Simulation summary

When VBiTlCl6 [P-31c, no. 163] is calculated with hybrid DFT (HSE06), the computed min. direct gap is 3.17 eV and the computed E_gap with SO coupling is 2.12 eV.

When CoAuZn2 [P4/mmm] is calculated with DFT (r2SCAN), the net magnetic moment μ is 0.00 μ_B/atom.

We ran DFT (r2SCAN) on Hf3CSb [Cmcm, no. 63] and found that its density of states at the Fermi level is 0.40 per eV per atom.

We ran DFT (r2SCAN) on CsFe2As2 [I4/mmm] and found that its E_f is -0.41 eV per atom.

When L12 Co3Ta [Pm-3m, no. 221] is calculated with DFT (r2SCAN), the calculated density is 12.54 g/cc and the total density of states (TDOS) at EF is 0.67 per eV per atom. Experimentally, it has a density of 12.25 g/cm³ (α, Cu3Au type, X-ray density, metastable phase, X-ray diffraction).

When C10H16CoO10 [P-1, no. 2] is calculated with r²SCAN+U+rVV10, the mean Bader atomic volume of cobalt is 9.2 Å³, the mean Bader atomic volume of hydrogen is 4.0 Å³, the mean Bader atomic volume of carbon is 8.4 Å³ and the mean Bader atomic volume of oxygen is 15.2 Å³.

When Al4Ni2HfSc [Amm2, no. 38] is calculated with DFT (r2SCAN), the Re εr at 633 nm wavelength is -1.5 and the ε2 at 633 nm is 21.

When Ag3Cd [Pm-3m] (on the lattice of Ag3In) is calculated with hybrid DFT (HSE06), the computed energy gap is 0.00 eV.

We ran hybrid DFT (HSE06) on ordered Mg0.5Zn1.5Pd [P6/mmm, no. 191] and found that its near-Fermi-level density of states (DOS, window half-width ≈ 0.2 eV) is 0.306 states/eV per atom.

We ran DFT (r2SCAN) on Ga4Eu [I4/mmm, no. 139] and found that its Re εr at 633 nm wavelength is 3.1 and its ε2 at 633 nm is 27.

When AuAg3Se2 [I4_132, no. 214] is calculated with DFT (r2SCAN), the energy offset between the first and second valence bands is 0.00 eV.

When ordered Mg0.5Cd0.25Hg0.25Te [I-4, no. 82] (+1.5% isotropic strain within the (001) plane) is calculated with DFT (PBEsol), the harmonic mean of the directional hole effective masses is 0.246 m₀, the E_strained − E_unstrained is 1.605 meV/atom and the average in-plane normal stress (+ tensile, − compressive) is 0.518 GPa.